| Compound | Space group | Method | Result |
|---|---|---|---|
| monoclinic Bi2 Co1 La4 | P2₁/m | PBEsol | unit cell volume 424.7 Å³; number of formula units Z 2 |
| orthorhombic P2 Pt1 Rb2 | Cmcm | r2SCAN | unit cell volume 581.4 Å³; number of formula units Z 4; volume per atom 29.07 Å³ |
| hcp Ag | P6₃/mmc | PBEsol | unit cell volume (2 atoms) 33.41 Å³ |
| orthorhombic Ga1 Ni4 Ti1 | Cmmm | r2SCAN | unit cell volume (12 atoms) 148.9 Å³ |
| tetragonal Ca2 Ge3 Li1 Pt4 | P4̄m2 | r2SCAN | unit cell volume (Z = 1) 183.0 Å³; volume per atom 18.30 Å³ |
| GeSi5 | P-6m2 | PBEsol | unit cell volume (12 atoms) 245.1 Å³ |
| GeGa2Te4 | I-4m2 | PBEsol | unit cell volume 371.2 Å³; number of formula units Z 2 |
| rhombohedral Al1 Pa2 | R3̄m | optB86b-vdW | unit cell volume (hexagonal axes, Z = 3) 203.7 Å³; volume per atom 22.63 Å³ |
| tetragonal Eu2 Ga10 Os2 Ru1 | P4/mbm | PBE+U | unit cell volume 535.8 Å³; number of atoms in the cell 30 |
| Cd2At2IO9(IO3) | P21 | r²SCAN+D4 | unit cell volume (Z = 2) 549.7 Å³ |
| trigonal Al1 As4 Sb3 | P3m1 | PBEsol | unit cell volume 243.3 Å³; number of atoms in the cell 8 |
| α-cristobalite SiO₂ | - | Tersoff (force field) | unit cell volume 183.7 Å³; number of formula units Z 4 |
| TiAgAl2 | P-6m2 | r2SCAN | unit cell volume 65.19 Å³; number of formula units Z 1 |
| rhombohedral Cd2 S3 Se1 Zn2 | R3m | r2SCAN | unit cell volume (hexagonal axes) 1112 Å³; number of formula units Z 6; volume per atom 23.17 Å³ |
| ErFe4P2 | P42/mnm | r2SCAN | unit cell volume (14 atoms) 191.0 Å³; volume per atom 13.64 Å³ |
| cubic Al1 Ba2 O6 Ta1 | Fm3̄m | rSCAN | unit cell volume (Z = 4) 505.1 Å³; volume per atom 12.63 Å³ |
| monoclinic Ga1 In1 O8 Sc2 Zn2 | Cm | MACE-MPA-0 (machine-learned potential) | unit cell volume (28 atoms) 352.0 Å³; volume per atom 12.57 Å³ |
| triclinic O24 Ti15 V1 | P1 | r²SCAN+U | unit cell volume 430.8 Å³; number of formula units Z 1 |
| tetragonal In1 Mn1 Rh2 | P4/mmm | r2SCAN | unit cell volume 61.28 Å³; number of atoms in the cell 4 |
| wurtzite GaAs | - | RPBE | unit cell volume (Z = 2) 98.68 Å³ |
| tetragonal Ca2 N2 Pd1 | I4/mmm | PBEsol | unit cell volume (10 atoms) 154.2 Å³ |
| tetragonal Cr1 F1 O4 Pb3 | I4/mcm | PBE+U | unit cell volume 572.0 Å³; number of atoms in the cell 36 |
| trigonal Eu1 N2 Si1 | P3m1 | PET-OMat-S (machine-learned potential) | unit cell volume (Z = 1) 56.73 Å³; volume per atom 14.18 Å³ |
| rhombohedral Te | R3̄ | HSE06 | unit cell volume (hexagonal axes, 18 atoms) 692.7 Å³; volume per atom 38.48 Å³ |
| hexagonal Hf1 N4 Ta1 Ti2 | P6₃/mmc | r2SCAN | unit cell volume 164.8 Å³; number of atoms in the cell 16 |
| orthorhombic Al1 Ge1 La3 | Fmmm | r2SCAN | unit cell volume 1146 Å³; number of formula units Z 8; volume per atom 28.65 Å³ |
| trigonal Au1 La1 Sb1 | P3m1 | PET-MAD-S 1.6 (machine-learned potential) | unit cell volume (Z = 1) 82.07 Å³ |
| CuPdAu7 | P-31m | r2SCAN | unit cell volume 300.4 Å³; number of formula units Z 2; volume per atom 16.69 Å³ |
| Mg3Pt2Hg | P4/mmm | r2SCAN | unit cell volume 102.7 Å³; number of atoms in the cell 6 |
| AgAuAl2O4 | P-6m2 | SCAN | unit cell volume 87.74 Å³; number of atoms in the cell 8 |
| tetragonal La1 N1 O1 Zn1 | P4/nmm | PBE | unit cell volume 119.5 Å³; number of atoms in the cell 8 |
| Cs4Sb2O5 | Amm2 | r2SCAN | unit cell volume (22 atoms) 621.3 Å³; volume per atom 28.24 Å³ |